DFT results

F6GeKLi in #149 by HSEsol → total magnetic moment per atom 0.00 μB/atom
ordered YI0.5Cl0.5O3 in #1, element: I by a learned potential, harmonic, on a structure that the potential relaxed and DFT didn't → lowest Γ-point optical phonon frequency from a machine-learned potential (negative if imaginary) 105 cm-1, ω_max(Γ) (MLIP, no LO-TO splitting) 797 cm-1, lowest phonon frequency at cell-doubling wavevectors from a machine-learning potential (negative if imaginary) -8 cm-1, MLIP maximum phonon frequency 850 cm-1